First-principles data

KTb2CuS4 (Cmcm) was studied in PBEsol, harmonic, at constant volume, where its constant-volume heat capacity at 298 K (PBEsol, harmonic approximation) equals 185.6 J/(mol K).